Simulation summary

1. Y2Fe3Rh in #194: r2SCAN + SOC local orbital moment on Y for spin quantisation along the c axis -0.005 Bohr magnetons
2. Ta2VMn in #123: r2SCAN + SOC local orbital moment on Mn for spin quantisation along the c axis -0.014 Bohr magnetons, μ_orb of Mn (spins ∥ a) -0.004 Bohr magnetons
3. CuCr2O6 in P-1: r2SCAN + SOC m_orb(Cu) for M ∥ [1 0.59 −0.55] 0.015 Bohr magnetons, m_orb(Cr) for M ∥ [1 0.59 −0.55] -0.012 Bohr magnetons, m_orb(Cu) for M ∥ [0.06 0.99 1] 0.031 Bohr magnetons, m_orb(Cr) for M ∥ [0.06 0.99 1] -0.011 Bohr magnetons
4. Fe5Co2 in C2/m: r2SCAN + SOC μ_orb of Co (spins ∥ b) 0.066 Bohr magnetons